DFT results

Ru2RhAl3 (space group P4/mmm) / AM05 / unit cell volume (Z = 1) 79.18 Å³
tetragonal Nd5AlSe4 (neodymium aluminum selenide) (space group I4/m, #87) / r2SCAN+rVV10 / unit cell volume 544.4 Å³ / number of atoms in the cell 20
HfSiO4 (space group I41/amd) / r2SCAN / unit cell volume 256.4 Å³ / number of atoms in the cell 24
orthorhombic iron diselenide / LDA / unit cell volume (Z = 2) 93.00 Å³
Ti3Ag (space group Pm-3m) / PBEsol / unit cell volume 65.78 Å³ / number of formula units Z 1
hexagonal HfPdNiAl intermetallic (space group P-6m2, #187) / TM / unit cell volume 122.7 Å³ / number of atoms in the cell 8
ErPt3Ga2 (space group P63/mmc) / r2SCAN / unit cell volume (12 atoms) 202.2 Å³
monoclinic BaLaZrN3 (barium lanthanum zirconium nitride) (space group P21/m, #11) / r2SCAN / unit cell volume (Z = 2) 212.0 Å³
rhombohedral K4ZnP2 (potassium zinc phosphide) (space group R-3m, #166) / r2SCAN+rVV10 / unit cell volume (hexagonal axes) 700.4 Å³ / number of atoms in the cell 21
tetragonal strontium dicarbide (space group I4/mmm, #139) / RPBE / unit cell volume (Z = 2) 120.9 Å³
cubic perovskite calcium titanium oxide / SevenNet-0 (machine-learned potential) / unit cell volume 58.81 Å³ / number of atoms in the cell 5
monoclinic RbFeBr3 (rubidium iron bromide) (space group C2/c, #15) / r2SCAN+U+rVV10 / unit cell volume (Z = 4) 594.2 Å³
triclinic Sr2MnOS3 (space group P1, #1) / r2SCAN / unit cell volume (28 atoms) 616.3 Å³
rhombohedral Y3ZrO6 (yttrium zirconium oxide) (space group R-3, #148) / r2SCAN / unit cell volume (hexagonal axes) 868.8 Å³ / number of formula units Z 6
triclinic Si3GeN4SeO (space group P1, #1) / MACE-MPA-0 (machine-learned potential) / unit cell volume 135.2 Å³ / number of atoms in the cell 10
monoclinic BaPb5S6 (barium lead sulfide) (space group C2/m, #12) / r2SCAN+rVV10 / unit cell volume (Z = 2) 654.7 Å³